[r²SCAN] Sn2(PO4)Cl (Ama2), 119Sn Mössbauer spectrum: Sn Mössbauer shift δ (w.r.t. CaSnO₃ or SnO₂) = 3.77 mm/s, electric quadrupole splitting at the tin nucleus = 1.49 mm/s, electric field gradient Vzz at Sn = -17.9 ×10²¹ V/m², asymmetry parameter of the electric field gradient at Sn = 0.18
[r2SCAN shifted to the HSE06 gap] Ca₃Sm₂UP₆ (C2/m): n (λ = 589 nm, E nearly ⊥ ab) = 3.52, refractive index nb at 589 nm = 4.06, RI at 589 nm (vibration direction 8° from a) = 4.38
[r²SCAN] Nb₃AsP₆O₂₄ (R3): ab-plane effective electron mass = 7.2 m0, effective electron mass in the c direction = 10 m0
[HSE] ZrSn₃Se₆Te₂ (P3m1): computed electronic band gap = 0.0 eV